First-principles data

| Formula | Symmetry | System | Theory | Remark | (4+/2+) level relative to the valence band maximum [eV] | (4+/2+) level's depth below the conduction band minimum [eV] | (2+/0) level relative to the valence band maximum [eV] | (2+/0) level's depth below the conduction band minimum [eV] | (0/-) level relative to the valence band maximum [eV] | (0/-) level's depth below the conduction band minimum [eV] |
|---|---|---|---|---|---|---|---|---|---|---|
| Li2GeO3 | Cmc21 | C on O's site, site 4a at 0 0.37 0.86 | HSE06 | further charges may be stable | 2.14 | 3.53 | 2.28 | 3.39 | 3.00 | 2.67 |